First-principles data

calcium silver scandium fluoride CaAgScF6 in P4_2nm
functional: r²SCAN
remark: signs depend on the cell's orientation
piezoelectric stress coefficient (e15): 0.00 C/m²
piezoelectric stress coefficient (e31): -0.04 C/m²
piezoelectric stress coefficient (e33): 0.08 C/m²

strontium yttrium sulfide SrY2S4 in Fd-3m
functional: r²SCAN+rVV10 shifted to the HSE06 gap
refractive index at long wavelengths: 2.15
electronic permittivity: 4.64
refractive index at 589 nm: 2.25
Abbe number: 17
onset of direct absorption at 1 per μm: 3.81 eV
calculated onset above band gap: 0.30 eV

Ti3BiH in Pm-3m
functional: r²SCAN
plasma frequency: 2.46 eV
rms Fermi velocity: 2.35 ×10⁵ m/s
resistivity times mean free path: 20.2 ×10⁻¹⁶ Ω m²

Rh-Ir-Pt compound RhIrPt2 in R3m
functional: r²SCAN
shear modulus: 112 GPa
Young's modulus: 298 GPa
Poisson ratio: 0.33
density: 19.4 g/cm³
hydrostatic bulk modulus: 295 GPa
universal anisotropy index: 0.35

MgAu2F8 in P21/c, interstitial F, in the growth that favours it most
functional: r²SCAN with HSE06 band edges
formation energy with Fermi level in mid gap: 1.82 eV

P-3m1 BaMg2P2(0001) on I-42d CuGaS2(110)
functional: r²SCAN+rVV10 with HSE06 band edges
valence offset (film less substrate): -0.352 eV
conduction offset (film less substrate): -0.779 eV

magnesium zinc sulfide MgZn3S4 in I-42m, Mg(Zn), site 4d at 0 0.5 0.25, in the growth that favours it most
functional: r²SCAN with HSE06 band edges
formation energy with Fermi level at valence band top (charge +2): 1.06 eV
formation energy with Fermi level at valence band top (charge 0): 0.07 eV

Pd-Cu-Zn compound Pd9Cu2Zn in P4/mmm
functional: r²SCAN
mean Bader basin volume (Pd): 15.3 Å³
mean Bader basin volume (Cu): 11.2 Å³
mean Bader basin volume (Zn): 11.0 Å³

ThCr2Si2-type BaNi2As2
functional: r²SCAN
colour CIELAB (L*): 65
colour CIELAB (a*): 3
colour CIELAB (b*): 6
colour CIELAB (C*): 7

V2CrPd9 in P4/mmm
functional: r²SCAN
remark: metallic, and in good metals electrons carry most of the heat
bulk over shear modulus: 2.46
longitudinal sound speed: 5.06 km/s
transverse sound speed: 2.60 km/s
mean sound speed: 2.91 km/s
Debye temperature: 354 K
minimum lattice thermal conductivity: 0.95 W/(m K)

TlOsOBr4 in C2/m
functional: r²SCAN+rVV10
reflectance (450 nm): 23 %
reflectance (550 nm): 26 %
reflectance (633 nm): 27 %
reflectance (650 nm): 27 %

Zr-Ru-In compound Zr4Ru2In5 in P2/m
functional: r²SCAN
shear modulus: 51.3 GPa
Young's modulus: 131 GPa
Poisson ratio: 0.28
density: 8.12 g/cm³
hydrostatic bulk modulus: 99.6 GPa
universal anisotropy index: 0.42